Computed values

PtNiAl2 (P4/mmm)
functional: DFT (r2SCAN)
unit cell volume (4 atoms): 52.26 Å³